Computed values

r²SCAN+rVV10 run on Au3Sb2Te2 [P-1] finished: states at Fermi level with spin-orbit coupling = 0.29 per eV per atom
r²SCAN run on calcium silver zinc germanide (Ca2AgZn3Ge4) [P-4m2] finished: plasma frequency = 4.57 eV, rms Fermi velocity = 7.58 ×10⁵ m/s, resistivity times mean free path = 20.1 ×10⁻¹⁶ Ω m², lowest plasma frequency = 2.51 eV, highest plasma frequency = 5.31 eV, resistivity times mean free path along best axis = 15.1 ×10⁻¹⁶ Ω m²